| formula | symmetry | case | theory | result |
|---|---|---|---|---|
| orthorhombic intermetallic Sr3Zn2Ga3 | Cmcm | - | Meep, on r²SCAN | wire-grid extinction ratio at 365 nm 24.8 dB; wire-grid transmittance at 365 nm 66 % |
| monoclinic Hf2Ta2C3 (hafnium tantalum carbide) | C2/m | - | DFT (PBEsol) | magnetic moment 0.00 μB/atom |
| monoclinic PtSnSe4 (platinum tin selenide) | C2/m | - | r²SCAN+rVV10 | electron mass within layers 0.52 m_e; electron density of states mass 1.8 m_e; effective density of conduction states at 300 K 6e+19 per cm³; distance to the next conduction band 0.66 eV; hole mass 0.42 m_e; hole mass within layers 1.1 m_e |
| triclinic Gd(SeO3)F | P-1 | - | DFT (r2SCAN) | electrons per atom (filled shells, Gd 5d) 1.1; band centre from the valence band top (filled shells, Gd 5d) -3.46 eV; electrons per atom (filled shells, Gd 4f) 7.1; band centre from the valence band top (filled shells, Gd 4f) -2.45 eV; electrons per atom (filled shells, Se 4p) 2.1; band centre from the valence band top (filled shells, Se 4p) -4.67 eV |
| PtInSe3 | P-3m1 | - | hybrid DFT (HSE06) | calculated least direct gap 1.03 eV |
| Ti4GeN3 | P63/mmc | - | DFT (r2SCAN) | mean phonon frequency (Ti) 266 cm-1; mean phonon frequency (Ge) 154 cm-1; mean phonon frequency (N) 534 cm-1 |
| cubic intermetallic MnCoNiZn | F-43m | - | DFT (r2SCAN) | plasma frequency 5.03 eV; rms Fermi velocity 4.47 ×10⁵ m/s; resistivity times mean free path 9.94 ×10⁻¹⁶ Ω m²; spin polarisation of current 60 % |
| Bi3ScO6 | R-3 | Sn on Bi's site | r²SCAN with HSE06 band edges | emission width at 300 K (hole capture at charge -1) 0.60 eV |